Simulation summary

Compound; Symmetry; Case; Method; Remark; Result
amorphous TaSiOx (Ta:Si = 69:31); -; -; r2SCAN+rVV10; "a learned potential made the glass; this method failed its lab check; its conductivities tend to be low"; "Allen–Feldman thermal conductivity κ_AF at T = 100 K 0.343 W/mK; Allen–Feldman thermal conductivity κ_AF at T = 150 K 0.457 W/mK; Allen–Feldman thermal conductivity κ_AF at T = 200 K 0.538 W/mK; Allen–Feldman thermal conductivity κ_AF at T = 250 K 0.599 W/mK; Allen–Feldman thermal conductivity κ_AF at T = 400 K 0.710 W/mK; Allen–Feldman thermal conductivity κ_AF at T = 500 K 0.751 W/mK"
hexagonal ScRh3B4; P6_3/m, #176; -; r²SCAN; -; "G-modulus 113 GPa; elastic modulus 294 GPa; Poisson's ratio ν 0.30; mass per unit volume 7.83 g cm⁻³; bulk modulus B 239 GPa; universal anisotropy index (5G_V/G_R + K_V/K_R − 6) 0.06"
orthorhombic Sr3Zr2O7; Cmc2_1, #36; -; DD-RSH-CAM with spin-orbit coupling; -; computed VBM–CBM gap 6.8 eV
orthorhombic Mg2TiGeN4; Pmn2_1, #31; mobile holes (h⁺); r2SCAN + spin-orbit coupling; -; "S at carrier concentration 1e+18 cm⁻³ and T = 300 K 624 μV K⁻¹; S at carrier concentration 1e+19 cm⁻³ and T = 300 K 427 μV K⁻¹; S at carrier concentration 1e+20 cm⁻³ and T = 300 K 237 μV K⁻¹; S at carrier concentration 1e+21 cm⁻³ and T = 300 K 100 μV K⁻¹"
triclinic CaAuF6; P-1, #2; -; r²SCAN; -; "convex hull distance ΔE_hull 67 meV atom⁻¹; cohesive energy per atom 3.58 eV atom⁻¹; mass per unit volume 5.18 g cm⁻³; formation energy E_f calculated with spin–orbit coupling (SOC) -2.255 eV atom⁻¹"
K4Ac3PuTe8; R-3m; -; r2SCAN+rVV10; -; "average Bader volume of K 22.8 Å^3; average Bader volume of Ac 27.6 Å^3; average Bader volume of Pu 24.3 Å^3; average Bader volume of Te 54.7 Å^3"
tetragonal Pd2Pt5Al; I4/mmm, #139; -; r²SCAN; -; "σ_abs/V for a small spherical nanoparticle in water at λ = 400–700 nm 12 μm²/μm³; σ_abs/V for a small spherical nanoparticle in water at λ = 700–1350 nm 2.7 μm²/μm³"
orthorhombic AgCuCoSn; Pmmm, #47; -; r²SCAN; -; density of states N(E) averaged over approximately E_F ± 0.4 eV 0.660 states/eV per atom